| formula | space group | method | cell volume per atom [Å³ per atom] |
|---|---|---|---|
| Ti4Mo2Al3C3 | C2/c | DFT-r2SCAN | 13.4 |